DFT results

r2SCAN+rVV10 predicts that NiSe7Ta2 (#12) has a B_0 of 39 GPa.
r2SCAN predicts that ScHfPdCu (F-43m) has an intensity reflection coefficient at 450 nm of 28 %, an intensity reflection coefficient at 550 nm of 36 %, an intensity reflection coefficient at 633 nm of 55 % and an intensity reflection coefficient at 650 nm of 57 %.
r2SCAN+rVV10 predicts that CsSbSn (#186) has an electron mass m* in the basal (ab) plane of 0.13 mₑ and an electron effective mass m_e* along the c direction of 0.18 mₑ.
r2SCAN+rVV10 gives CoPdTe4 (#12) a calculated monolayer band gap of 0.00 eV.
r2SCAN+rVV10 gives SbN2Se2 (C2/m) a daylight transmittance of a 10 nm film of 65 %, a width of the hyperbolic frequency range of 0.67 eV and an average interband ε₂ between 800 and 2500 nm of 0.31.
HSE06 gives Pt2SiZr (#63) a calculated VBM–CBM gap of 0.0 eV.
r2SCAN gives charge-disproportionated calcium ferrate(IV) a net magnetic moment μ of 0.0 μ_B/atom.
G0W0+BSE predicts that Br6Ni2Zn (#162) has a lowest direct exciton binding energy of 3.123 eV and a lowest bright exciton energy of 4.841 eV.
r2SCAN gives ZrNbB4 (Immm) an avg. Bader vol. (Zr) of 11.2 Å^3, an avg. Bader vol. (Nb) of 12.1 Å^3 and an avg. Bader vol. (B) of 8.8 Å^3.
r2SCAN gives AgP2Pd7 (#139) an orbital-resolved DOS at E_F for Pd 4d (eV⁻¹ per Pd atom) of 0.34, an orbital-resolved DOS at E_F for Ag 4d (eV⁻¹ per Ag atom) of 0.12 and an orbital-resolved DOS at E_F for P 3p (eV⁻¹ per P atom) of 0.57.
LDA predicts that AgCuS4SnZn (#82) has a highest phonon frequency at q = 0 for the cell used in the calculation of 334.6 1/cm.
r2SCAN gives Fr3H5Zn (#140) an E(VB) − E(VB−1) of 1.11 eV.
r2SCAN+rVV10 gives melt-quenched amorphous SiN1.333 (remark: a learned potential made the glass) a ρ of 3.07 g cm⁻³.
PET-OMat-S (machine-learned potential) predicts that YRuPdSi2 (I-4m2) has a formation energy of -0.9 eV atom⁻¹.
BEEF-vdW gives In2Cu2BiSb (P-4m2) (remark: doubtful) a density of states within about 0.4 eV of the Fermi energy of 0.497 states/eV per atom.
r2SCAN gives Ca6O8Pd (#225) a frequency ω of the strongest infrared-active mode of 344 1/cm, an absolute infrared intensity of the most intense band of 4596 km/mol, a total infrared absorption intensity of 9014 km/mol and a frequency of the highest polar LO mode of 576 1/cm.
r2SCAN gives Sr3Pt2P4 (C2/m) a lightness (L*) of 66, a CIE 1976 a* coordinate of -2, a colour coordinate b* of -3 and a C* of 4.
r2SCAN gives W3MoCr4 (P4/mmm) (remark: metallic, and in good metals electrons carry most of the heat) a Pugh's ratio B/G of 2.02, a v_l of 5.95 km/s, a transverse speed of sound of 3.25 km/s, an average acoustic velocity of 3.63 km/s, a Debye temperature of 452 K and a minimum lattice thermal conductivity κ_min of 1.2 W/m-K.
r2SCAN predicts that HfSiZr (#189) has an electric field gradient (EFG) V_zz at hafnium nuclei of -7.57 ×10²¹ V/m², a Hf quadrupolar asymmetry parameter η_Q of 0.79, a Hf quadrupolar coupling magnitude of 616 MHz, a highest ν_NQR(Hf) of 123 MHz, an electric field gradient (EFG) V_zz at zirconium nuclei of 2.58 ×10²¹ V/m² and a Zr quadrupolar asymmetry parameter η_Q of 0.84.
PBEsol gives PdNiIn3 (P3m1) a density of states within about 0.2 eV of the Fermi energy of 0.313 states/eV per atom, an isotropic shear modulus μ (Hill approximation) of 50.01 GPa, a Young's modulus E in the Hill approximation of 130.3 GPa, a single-crystal elastic constant C11 of 167.6 GPa, a single-crystal elastic constant C12 of 86.96 GPa and a single-crystal elastic constant C13 of 66.78 GPa.
HSE06 predicts that CaCl6GeK2 (#146) has a calculated VBM–CBM gap of 4.8 eV.
HSE06 gives an interstitial Zn atom (Zn_i) in melt-quenched amorphous TiO2 (remark: this method failed its lab check; a learned potential made the glass; the carrier often lies away from the defect) a standard deviation of the thermodynamic transition level ε(+2/+1) with respect to the VBM, over sites of 0.13 eV and a standard deviation of the thermodynamic transition level ε(+1/0) with respect to the VBM, over sites of 0.05 eV.
r2SCAN+U predicts that F2FeO2Sb (#15) (evaluated at temperature T = 300 K) has a phonon thermal conductivity (κ_ph) of 6.2 W/m-K, a k_L (no isotope scattering) of 6.3 W/m-K, a lattice thermal conductivity κ_L for 100 nm grains of 4.3 W/m-K, a thermal diffusivity α (lattice only) of 2.4 mm²/s, a constant-volume volumetric heat capacity ρc_v of 2.55 MJ/(m³ K) and a C_v-weighted anharmonic phonon linewidth as % of frequency of 2.1.
r2SCAN+rVV10 gives Cu2GeInTe4 (#121) a Cu 3d electron count per atom (filled states) of 9.8, a DOS-weighted average of E − E_F over occupied Cu 3d states of -2.82 eV, an In 5s electron count per atom (filled states) of 1.2, a DOS-weighted average of E − E_F over occupied In 5s states of -6.77 eV, an In 5p electron count per atom (filled states) of 1.7 and a Ge 4s electron count per atom (filled states) of 1.7.